Compound  Symmetry  Functional  Energy at which direct absorption first reaches 1 per micrometre [eV]  Calculated absorption onset energy minus bandgap [eV]  Energy at which direct absorption first reaches 10 per micrometre [eV]  Direct absorption coefficient at 589 nm [per μm]  η_max of an ideal 0.5 μm thick solar cell (direct transitions only) [%]
K₈(H₆TeO₆)(P₈O₂₄)·2H₂O  P1̄  r2SCAN shifted to the HSE06 gap  6.21  0.19  7.27  0.00  0.0
BNaO₃Rb₂  C2  r2SCAN shifted to the HSE06 gap  5.39  1.00  6.31  0.00  0.0